Computed values

Calculations on a neutral vacant Se site (Va_Se) (next to 2 Pt and 1 Te) in a sheet of Pt1 Se4 Te1 (36-atom supercell) with SG4 yield an ionization potential of 4.96 eV.
In the lab, the (110) surface of CdTe (F-43m) shows a surface ionisation energy of 5.78 eV ((110) face, photothreshold). With r2SCAN+rVV10, we obtain for the (110) surface of zinc-blende CdTe (space group F-43m) a surface ionization energy of 5.52 eV.
Calculations on the ordered RbCl0.8I0.2 (110) surface (space group I4/mmm) (film thickness 10.1 Å) with HSE yield a surface ionization energy of 6.19 eV.
Calculations on the Ge3 S2 Se1 (100) surface (space group P21/m) (Ge termination above Se and GeS, from the bulk band edges) with r2SCAN+rVV10 yield a surface ionization energy of 4.50 eV.